Formula, Space group, Theory, Result
orthorhombic Zr-Ti-V-Bi compound Zr4Ti2VBi, Amm2, PBEsol, unit cell volume 317.0 Å³; number of formula units Z 2; volume per atom 19.81 Å³
hexagonal Zr6NbS8 (zirconium niobium sulfide), P-6m2, r2SCAN, unit cell volume (15 atoms) 278.2 Å³; volume per atom 18.55 Å³
tetragonal Co-Ag-Al compound CoAgAl, I4mm, MS2, unit cell volume 80.75 Å³; number of atoms in the cell 6; volume per atom 13.46 Å³
tetragonal Ca-La-In compound CaLa3In4, P4/mmm, r2SCAN, unit cell volume (Z = 1) 241.8 Å³; volume per atom 30.22 Å³